Calculated properties

Al$_{2}$BaSb$_{2}$O$_{7}$ (R32) | diffusion Monte Carlo on cohesion (with LDA's fixed nodes) | diffusion Monte Carlo cohesive energy: 5.41 eV/atom
calcium arsenide (Ca$_{3}$As$_{2}$) (R$\bar{3}$c) | diffusion Monte Carlo on cohesion (with LDA's fixed nodes) | diffusion Monte Carlo cohesive energy: 3.49 eV/atom
calcium selenite (CaSeO$_{3}$) (R3c) | diffusion Monte Carlo on cohesion (with LDA's fixed nodes) | diffusion Monte Carlo cohesive energy: 4.48 eV/atom
cristobalite-type boron arsenate | diffusion Monte Carlo on cohesion (with LDA's fixed nodes) | diffusion Monte Carlo cohesive energy: 5.30 eV/atom